DFT results

- intermetallic Sr₈ZnBi₅ (#82): r2SCAN+rVV10 size of the spin moment per zinc atom with spin-orbit interaction included 0.24 μB, net spin magnetisation including spin-orbit coupling 1.02 μB per formula unit
- cesium barium uranium selenide (Cs₂BaUSe₄) (#10): r2SCAN+rVV10 size of the spin moment per uranium atom with spin-orbit interaction included 1.89 μB, net spin magnetisation including spin-orbit coupling 1.91 μB per formula unit
- PaInPb2 (P4/mmm): r2SCAN meta-GGA size of the spin moment per protactinium atom with spin-orbit interaction included 0.98 μB
- intermetallic BaCeAu₂Sn₂ (#164): r2SCAN meta-GGA size of the spin moment per cerium atom with spin-orbit interaction included 0.94 μB
- sodium magnesium uranium telluride (Na₂MgUTe₄) (#10): r2SCAN+rVV10 size of the spin moment per uranium atom with spin-orbit interaction included 2.05 μB, net spin magnetisation including spin-orbit coupling 1.93 μB per formula unit
- strontium chromium tin fluoride (SrCrSn₂F₈) (#47): r2SCAN+U size of the spin moment per chromium atom with spin-orbit interaction included 3.23 μB
- lanthanum manganese tin sulfide (La₆MnSn₂S₁₄) (#143): r2SCAN meta-GGA size of the spin moment per manganese atom with spin-orbit interaction included 4.34 μB, net spin magnetisation including spin-orbit coupling 5.00 μB per formula unit
- FeThI (P-3m1): r2SCAN+rVV10 size of the spin moment per iron atom with spin-orbit interaction included 2.27 μB, size of the spin moment per thorium atom with spin-orbit interaction included 0.34 μB, net spin magnetisation including spin-orbit coupling 1.15 μB per formula unit
- gadolinium osmium chloride (Gd₄OsCl₄) (#15): r2SCAN+rVV10 size of the spin moment per gadolinium atom with spin-orbit interaction included 7.06 μB
- cesium protactinium chloride (Cs₂PaCl₆) (#225): r2SCAN+rVV10 size of the spin moment per protactinium atom with spin-orbit interaction included 0.85 μB, net spin magnetisation including spin-orbit coupling 0.94 μB per formula unit
- HfCo5 (P6/mmm): r2SCAN meta-GGA size of the spin moment per hafnium atom with spin-orbit interaction included 0.35 μB, net spin magnetisation including spin-orbit coupling 7.52 μB per formula unit
- Ba3Fe2IrO9 (P63mc): r2SCAN+U size of the spin moment per iron atom with spin-orbit interaction included 3.80 μB, size of the spin moment per iridium atom with spin-orbit interaction included 1.06 μB, net spin magnetisation including spin-orbit coupling 2.84 μB per formula unit
- Mn₂TeI₈ (#12): r2SCAN+U+rVV10 size of the spin moment per manganese atom with spin-orbit interaction included 4.46 μB
- intermetallic Hf₃TiFe₈ (#160): r2SCAN meta-GGA size of the spin moment per hafnium atom with spin-orbit interaction included 0.54 μB, size of the spin moment per titanium atom with spin-orbit interaction included 1.19 μB, size of the spin moment per iron atom with spin-orbit interaction included 2.47 μB, net spin magnetisation including spin-orbit coupling 14.37 μB per formula unit
- Cs2NaPuBr5 (Cmc21): r2SCAN+U size of the spin moment per plutonium atom with spin-orbit interaction included 5.44 μB, net spin magnetisation including spin-orbit coupling 5.86 μB per formula unit
- lithium neptunium titanium sulfide (Li₃Np₂TiS₆) (#12): r2SCAN meta-GGA size of the spin moment per neptunium atom with spin-orbit interaction included 3.41 μB, size of the spin moment per titanium atom with spin-orbit interaction included 0.93 μB